## C11H8BrN3O in P-1
r²SCAN+rVV10 results
cell volume (Z = 2): 493.4 Å³